Computed values

CaZrN2 (space group R-3m, rhombohedral) by r2SCAN -> crystal density 4.98 g/cm3, formation energy ΔEcp relative to the most competing phases -159 meV/atom, cohesive energy Ec 6.10 eV per atom
ZrSn3Te8 (space group P2/m, monoclinic) by rVV10 -> crystal density 6.096 g/cm3, mean nearest-neighbor separation 2.994 angstrom, lattice parameter a 6.017 angstrom, unit cell dimension b 8.748 angstrom, length of lattice vector c 7.625 angstrom, ∠(a, c) of the conventional cell 94.89 degrees